First-principles data

Ga₄Pd₅Y₂ (space group Fmmm) was studied in DFT (r2SCAN), where its hyperbolic bandwidth equals 0.00 eV and its mean ε2 over 800–2500 nm (interband only, no Drude term) equals 40.
GaAu₇Ge₂ (space group Cmmm) was studied in DFT (r2SCAN), where its hyperbolic bandwidth equals 0.00 eV and its mean ε2 over 800–2500 nm (interband only, no Drude term) equals 36.
Within DFT (r2SCAN), Zn₄Cu₂Ba₃ (space group P6̄m2) is found to have a hyperbolic bandwidth of 0.00 eV and a mean ε2 over 800–2500 nm (interband only, no Drude term) of 37.
Cu6GaSi (space group Pmm2) was studied in DFT (r2SCAN), where its hyperbolic bandwidth equals 0.00 eV and its mean ε2 over 800–2500 nm (interband only, no Drude term) equals 30.
Within DFT (r2SCAN), In₃Ag₂RhLa₃ (space group P6̄2m) is found to have a hyperbolic bandwidth of 0.00 eV and a mean ε2 over 800–2500 nm (interband only, no Drude term) of 33.
AgZr₂La (space group P4mm) was studied in DFT (r2SCAN), where its hyperbolic bandwidth equals 0.00 eV and its mean ε2 over 800–2500 nm (interband only, no Drude term) equals 50.
Within DFT (r2SCAN), In₂Pd₄CaBa (space group P6̄m2) is found to have a hyperbolic bandwidth of 0.00 eV and a mean ε2 over 800–2500 nm (interband only, no Drude term) of 21.
AuAg₅La₆ (space group Cmmm) was studied in DFT (r2SCAN), where its hyperbolic bandwidth equals 0.00 eV and its mean ε2 over 800–2500 nm (interband only, no Drude term) equals 23.
Within DFT (r2SCAN), Rh₅NiMg₆ (space group Immm) is found to have a hyperbolic bandwidth of 0.00 eV and a mean ε2 over 800–2500 nm (interband only, no Drude term) of 17.
Within DFT (r2SCAN), BaCaMg6 (space group Amm2) is found to have a hyperbolic bandwidth of 0.00 eV and a mean ε2 over 800–2500 nm (interband only, no Drude term) of 48.
Within DFT (r2SCAN), PbAuNd (space group P6₃/mmc) is found to have a hyperbolic bandwidth of 0.00 eV and a mean ε2 over 800–2500 nm (interband only, no Drude term) of 41.
Within DFT (r2SCAN), Y3MgPd3 (space group Cmcm) is found to have a hyperbolic bandwidth of 0.00 eV and a mean ε2 over 800–2500 nm (interband only, no Drude term) of 44.
La4SbPTe2 (space group P2/m) was studied in r2SCAN+rVV10, where its hyperbolic bandwidth equals 0.00 eV and its mean ε2 over 800–2500 nm (interband only, no Drude term) equals 4.6.
Within DFT (r2SCAN), Ta₃ZrCa₄N₈ (space group R3̄m) is found to have a hyperbolic bandwidth of 0.22 eV and a mean ε2 over 800–2500 nm (interband only, no Drude term) of 2.1.
Within DFT (r2SCAN), RbOsIrP2 (space group I-4m2) is found to have a hyperbolic bandwidth of 0.32 eV and a mean ε2 over 800–2500 nm (interband only, no Drude term) of 3.3.
Within DFT (r2SCAN), ZnPd₂Ta (space group P4/mmm) is found to have a hyperbolic bandwidth of 0.00 eV and a mean ε2 over 800–2500 nm (interband only, no Drude term) of 32.
Within DFT (r2SCAN), Au8Sn2Ge (space group C2/m) is found to have a hyperbolic bandwidth of 0.00 eV and a mean ε2 over 800–2500 nm (interband only, no Drude term) of 60.
Within DFT (r2SCAN), W₃PaRb₂O₁₂ (space group R3̄m) is found to have a hyperbolic bandwidth of 0.00 eV and a mean ε2 over 800–2500 nm (interband only, no Drude term) of 0.14.
Within DFT (r2SCAN), Pt₂ErSi₂ (space group P4/nmm) is found to have a hyperbolic bandwidth of 0.00 eV and a mean ε2 over 800–2500 nm (interband only, no Drude term) of 21.
MgCu2Ga3 (space group Immm) was studied in DFT (r2SCAN), where its hyperbolic bandwidth equals 0.00 eV and its mean ε2 over 800–2500 nm (interband only, no Drude term) equals 63.
Cu₃Ni (space group P6̄m2) was studied in DFT (r2SCAN), where its hyperbolic bandwidth equals 0.00 eV and its mean ε2 over 800–2500 nm (interband only, no Drude term) equals 31.
Within DFT (r2SCAN), Rh₃Ba (space group R3̄m) is found to have a hyperbolic bandwidth of 0.00 eV and a mean ε2 over 800–2500 nm (interband only, no Drude term) of 55.
Within DFT (r2SCAN), Y2Rh12Si7 (space group P-3) is found to have a hyperbolic bandwidth of 0.00 eV and a mean ε2 over 800–2500 nm (interband only, no Drude term) of 44.
Within DFT (r2SCAN), SnAg₆Mg₅ (space group Cmmm) is found to have a hyperbolic bandwidth of 0.00 eV and a mean ε2 over 800–2500 nm (interband only, no Drude term) of 42.
Within DFT (r2SCAN), Zn₅Cu (space group Cm) is found to have a hyperbolic bandwidth of 0.00 eV and a mean ε2 over 800–2500 nm (interband only, no Drude term) of 13.
Within DFT (r2SCAN), Sn₃AuRh₄La₂ (space group P4̄m2) is found to have a hyperbolic bandwidth of 0.00 eV and a mean ε2 over 800–2500 nm (interband only, no Drude term) of 37.
Ca2Pt2Al3 (space group C2/m) was studied in DFT (r2SCAN), where its hyperbolic bandwidth equals 0.00 eV and its mean ε2 over 800–2500 nm (interband only, no Drude term) equals 28.
Fe₂Nb₂Ta₃ (space group I4/mmm) was studied in DFT (r2SCAN), where its hyperbolic bandwidth equals 0.00 eV and its mean ε2 over 800–2500 nm (interband only, no Drude term) equals 67.
Within DFT (r2SCAN), Pd₂SrAs₂ (space group I4/mmm) is found to have a hyperbolic bandwidth of 0.00 eV and a mean ε2 over 800–2500 nm (interband only, no Drude term) of 14.
Zn₂PdTa (space group P4/mmm) was studied in DFT (r2SCAN), where its hyperbolic bandwidth equals 0.00 eV and its mean ε2 over 800–2500 nm (interband only, no Drude term) equals 36.
ScPdGa4 (space group Cmcm) was studied in DFT (r2SCAN), where its hyperbolic bandwidth equals 0.00 eV and its mean ε2 over 800–2500 nm (interband only, no Drude term) equals 44.
Within DFT (r2SCAN), Pd3Pt2Ag3 (space group Immm) is found to have a hyperbolic bandwidth of 0.00 eV and a mean ε2 over 800–2500 nm (interband only, no Drude term) of 43.